Calculated properties

At the DFT-r2SCAN level, hexagonal MnMoP₂ in P6₃/mmc, #194 shows a net magnetic moment of 0.61 μB per atom. According to PBE0, monoclinic Ga₂CrN₃ in C2/m, #12 has a net magnetic moment of 0.00 μB per atom.